{"formula": "Na6Au7", "sg": "No. 166", "xc": "r2SCAN", "volume of the unit cell (hexagonal axes, 39 atoms) [Å³]": 815.5, "volume per atom [Å³]": 20.91}
{"formula": "FeNi7", "sg": "No. 225", "xc": "MEAM (force field)", "volume of the unit cell (32 atoms) [Å³]": 354.9}
{"formula": "La2AsTe", "sg": "No. 12", "xc": "HSE06", "unit cell volume [Å³]": 252.2, "number of formula units Z": 2}
{"formula": "TiSiO4", "sg": "No. 88", "xc": "PBEsol", "cell volume (24 atoms) [Å³]": 211.2}
{"formula": "Zr2TiO", "sg": "No. 15", "xc": "HSE06", "unit-cell volume [Å³]": 262.5, "number of formula units Z": 4, "volume per atom [Å³]": 16.41}
{"formula": "Na2AuBr", "sg": "No. 225", "xc": "HSEsol", "unit cell volume (16 atoms) [Å³]": 384.5}
{"formula": "Cs2Cu9Se6", "sg": "No. 10", "xc": "r2SCAN", "cell volume [Å³]": 368.9, "number of atoms in the cell": 17, "volume per atom [Å³]": 21.70}
{"formula": "BaSeI", "sg": "Immm", "xc": "PET-MAD-S 1.6 (machine-learned potential)", "unit cell volume [Å³]": 498.9, "number of atoms in the cell": 12}
{"formula": "NaLiNb2O6", "sg": "R3", "xc": "MACE-MPA-0 (machine-learned potential)", "unit cell volume (hexagonal axes) [Å³]": 359.7, "number of formula units Z": 3, "volume per atom [Å³]": 11.99}
{"formula": "CsCuHfTe3", "sg": "No. 11", "xc": "r2SCAN+rVV10", "volume of the unit cell [Å³]": 393.2, "number of formula units Z": 2}
{"formula": "Cs2SrSnCl6", "sg": "No. 225", "xc": "HSE06", "unit cell volume [Å³]": 1453, "number of atoms in the cell": 40, "volume per atom [Å³]": 36.34}
{"formula": "AgGaSi5", "sg": "No. 123", "xc": "MACE-MPA-0 (machine-learned potential)", "cell volume V (7 atoms) [Å³]": 121.4}